DFT results

body-centered cubic V | BLYP | unit cell volume (2 atoms): 28.02 Å³ | volume per atom: 14.01 Å³